Computed values

With r2SCAN+rVV10, we obtain for Tl2CdUS4 (P2/m) a unit cell volume (Z = 1) of 201.9 Å³.
With DFT (PBE), we obtain for PdPt3 (I4/mmm) a unit cell volume (8 atoms) of 124.1 Å³.
With PET-MAD-S 1.6 (machine-learned potential), we obtain for As6GaIn5 (Cm) a unit cell volume (Z = 2) of 658.3 Å³.
With r2SCAN+rVV10, we obtain for Al2Ta3 (P4/mbm) a unit cell volume (Z = 2) of 166.4 Å³ and a volume per atom of 16.64 Å³.
With DFT (r2SCAN), we obtain for BaCrHfO6 (Pc) a unit cell volume (72 atoms) of 1010 Å³.
Calculations on Au2Cd2MgY (P-3m1) with MS-PBEl yield a unit cell volume (6 atoms) of 127.0 Å³.
With DFT (PBEsol), we obtain for HfO8Ta2Zr (Pm) a unit cell volume of 130.8 Å³, a number of atoms in the cell of 12 and a volume per atom of 10.90 Å³.
With vdW-DF, we obtain for AgLaLi (P-6m2) a unit cell volume of 78.19 Å³ and a number of formula units Z of 1.
Calculations on C5H5BrN2 (P21/c) with r2SCAN+rVV10 yield a unit cell volume of 563.2 Å³, a number of formula units Z of 4 and a volume per atom of 10.83 Å³.
Calculations on CaISbSr (R3m) with LAK yield a unit cell volume (hexagonal axes) of 466.2 Å³, a number of formula units Z of 3 and a volume per atom of 38.85 Å³.
Calculations on Ge5S6 (C2/m) with PET-OMat-S (machine-learned potential) yield a unit cell volume (22 atoms) of 453.4 Å³.
With DFT (PBE), we obtain for AlAsGa3In2P5 (P1) a unit cell volume of 276.2 Å³ and a number of formula units Z of 1.